1. ScZr3 (Pm-3m): DFT-PBE cell volume V (Z = 1) 93.00 Å³, volume per atom 23.25 Å³
2. La2CSe (R-3m): vdW-DF3-opt1 unit-cell volume (hexagonal axes, Z = 3) 289.4 Å³
3. hexagonal GdCl3: DFT-PBE volume of the unit cell (Z = 2) 200.9 Å³
4. ilmenite CoMnO3: PBE+U conventional cell volume (hexagonal axes, Z = 6) 301.3 Å³
5. HfB2O5 (P21/c): optB88-vdW unit cell volume 275.2 Å³, number of formula units Z 4
6. rocksalt BaS (Fm-3m): PBE+D4 cell volume V 260.3 Å³, number of formula units Z 4
7. InAlAgLiS4 (I-4): DFT-PBEsol unit-cell volume 344.1 Å³, number of formula units Z 2, volume per atom 21.51 Å³
8. WCu2S4 (I-42m): DFT-PBE unit-cell volume (14 atoms) 356.3 Å³
9. Ti2LaNaS6 (Amm2): DFT-PBE unit cell volume 439.2 Å³, number of formula units Z 2
10. Na6PNbS8 (P-4m2): SevenNet-l3i5 (machine-learned potential) volume of the unit cell (16 atoms) 651.1 Å³
11. Sn2Cu2AgNi3 (R3m): DFT-PBEsol cell volume (hexagonal axes) 330.5 Å³, number of atoms in the cell 24
12. InAlAsBi (R3m): PET-OMAD-S (machine-learned potential) unit cell volume (hexagonal axes, Z = 3) 359.5 Å³